Simulation summary

CsMnBr3 (P63/mmc) by r²SCAN+U+rVV10 => phonon entropy at 50 K 51.5 J/(mol K), phonon entropy at 100 K 113.5 J/(mol K), phonon entropy at 200 K 191.5 J/(mol K), phonon entropy at 298 K 240.0 J/(mol K), phonon entropy at 600 K 326.0 J/(mol K), phonon entropy at 1000 K 389.5 J/(mol K)